Task: estimate the r²SCAN result for amorphous Fe80B13Si7 (remark: a learned potential made the glass).
Answer: harmonic heat capacity at 500 K 0.494 J g⁻¹ K⁻¹ and harmonic heat capacity at 600 K 0.502 J g⁻¹ K⁻¹

Task: estimate the r2SCAN+rVV10 result for amorphous Ti$_{0.68}$Bi$_{0.32}$O$_{1.84}$ (remark: a learned potential made the glass).
Answer: harmonic heat capacity at 100 K 0.176 J g⁻¹ K⁻¹, harmonic heat capacity at 150 K 0.263 J g⁻¹ K⁻¹, harmonic heat capacity at 200 K 0.330 J g⁻¹ K⁻¹, harmonic heat capacity at 250 K 0.380 J g⁻¹ K⁻¹, harmonic heat capacity at 300 K 0.416 J g⁻¹ K⁻¹ and harmonic heat capacity at 400 K 0.462 J g⁻¹ K⁻¹

Q: What does r2SCAN+rVV10 give for amorphous Sc49Zr30Hf21 oxide (remark: a learned potential made the glass)?
A: The harmonic heat capacity at 500 K is 0.536 J g⁻¹ K⁻¹ and the harmonic heat capacity at 600 K is 0.554 J g⁻¹ K⁻¹.

Q: What does r2SCAN+rVV10 give for amorphous SiBO$_{x}$N$_{y}$ (Si:B = 58:42, O:N = 53:47) (remark: a learned potential made the glass)?
A: The harmonic heat capacity at 100 K is 0.222 J g⁻¹ K⁻¹, the harmonic heat capacity at 150 K is 0.377 J g⁻¹ K⁻¹, the harmonic heat capacity at 200 K is 0.520 J g⁻¹ K⁻¹, the harmonic heat capacity at 250 K is 0.648 J g⁻¹ K⁻¹, the harmonic heat capacity at 300 K is 0.759 J g⁻¹ K⁻¹ and the harmonic heat capacity at 400 K is 0.934 J g⁻¹ K⁻¹.

Q: What does r²SCAN give for amorphous Ni$_{0.5}$Ti$_{0.5}$ (remark: a learned potential made the glass)?
A: The harmonic heat capacity at 500 K is 0.455 J g⁻¹ K⁻¹ and the harmonic heat capacity at 600 K is 0.459 J g⁻¹ K⁻¹.

Task: estimate the r2SCAN+rVV10 result for amorphous As$_{7}$Se$_{93}$ (remark: a learned potential made the glass).
Answer: harmonic heat capacity at 500 K 0.312 J g⁻¹ K⁻¹ and harmonic heat capacity at 600 K 0.313 J g⁻¹ K⁻¹

Q: What does r²SCAN give for amorphous B$_{35}$Co$_{56}$Si$_{9}$ (remark: a learned potential made the glass)?
A: The harmonic heat capacity at 100 K is 0.216 J g⁻¹ K⁻¹, the harmonic heat capacity at 150 K is 0.331 J g⁻¹ K⁻¹, the harmonic heat capacity at 200 K is 0.411 J g⁻¹ K⁻¹, the harmonic heat capacity at 250 K is 0.468 J g⁻¹ K⁻¹, the harmonic heat capacity at 300 K is 0.507 J g⁻¹ K⁻¹ and the harmonic heat capacity at 400 K is 0.555 J g⁻¹ K⁻¹.

Task: estimate the r2SCAN+rVV10 result for amorphous In$_{0.67}$Sn$_{0.18}$Zn$_{0.09}$Al$_{0.06}$O$_{1.545}$ (remark: a learned potential made the glass).
Answer: harmonic heat capacity at 100 K 0.167 J g⁻¹ K⁻¹, harmonic heat capacity at 150 K 0.245 J g⁻¹ K⁻¹, harmonic heat capacity at 200 K 0.305 J g⁻¹ K⁻¹, harmonic heat capacity at 250 K 0.348 J g⁻¹ K⁻¹, harmonic heat capacity at 300 K 0.380 J g⁻¹ K⁻¹ and harmonic heat capacity at 400 K 0.419 J g⁻¹ K⁻¹

Task: estimate the r2SCAN+rVV10 result for amorphous SiZrAlO$_{x}$N$_{y}$ (Si:Zr:Al = 72:21:7, O:N = 28:72) (remark: a learned potential made the glass).
Answer: harmonic heat capacity at 100 K 0.174 J g⁻¹ K⁻¹, harmonic heat capacity at 150 K 0.300 J g⁻¹ K⁻¹, harmonic heat capacity at 200 K 0.413 J g⁻¹ K⁻¹, harmonic heat capacity at 250 K 0.509 J g⁻¹ K⁻¹, harmonic heat capacity at 300 K 0.589 J g⁻¹ K⁻¹ and harmonic heat capacity at 400 K 0.705 J g⁻¹ K⁻¹

Task: estimate the r2SCAN+rVV10 result for amorphous Zn53Ga39Sn8 oxide (remark: a learned potential made the glass).
Answer: harmonic heat capacity at 500 K 0.557 J g⁻¹ K⁻¹ and harmonic heat capacity at 600 K 0.574 J g⁻¹ K⁻¹

Q: What does r²SCAN give for amorphous B$_{20}$Co$_{31}$Fe$_{49}$ (remark: a learned potential made the glass)?
A: The harmonic heat capacity at 100 K is 0.231 J g⁻¹ K⁻¹, the harmonic heat capacity at 150 K is 0.329 J g⁻¹ K⁻¹, the harmonic heat capacity at 200 K is 0.388 J g⁻¹ K⁻¹, the harmonic heat capacity at 250 K is 0.425 J g⁻¹ K⁻¹, the harmonic heat capacity at 300 K is 0.450 J g⁻¹ K⁻¹ and the harmonic heat capacity at 400 K is 0.478 J g⁻¹ K⁻¹.

Task: estimate the r2SCAN+rVV10 result for amorphous Ti$_{0.51}$Nb$_{0.32}$Ta$_{0.17}$O$_{2.245}$ (remark: a learned potential made the glass).
Answer: harmonic heat capacity at 500 K 0.588 J g⁻¹ K⁻¹ and harmonic heat capacity at 600 K 0.610 J g⁻¹ K⁻¹